Within MS2, NaCaAs (F-43m, cubic) is found to have a conventional cell volume (12 atoms) of 331.2 Å³. Within GFN1-xTB (tight binding), Ge3C (P3m1) is found to have a unit-cell volume (Z = 2) of 147.1 Å³.